Simulation summary

## amorphous SiO2/predominantly crystalline HfO2 with an oxide layer of 75% cerium and 25% niobium
r²SCAN results
remark: a learned potential made the glass
shift in threshold voltage: -0.548 V
increase in total thickness (Δd): 3.092 angstrom
relative energy per cation (crystalline oxide = 0): 0.404 eV

## amorphous SiO2/HfO2 with an oxide layer of 75% Sn and 25% Mg
r²SCAN results
remark: a learned potential made the glass
shift in threshold voltage: -0.098 V
increase in total thickness (Δd): 2.43 angstrom
relative energy per cation (crystalline oxide = 0): 0.625 eV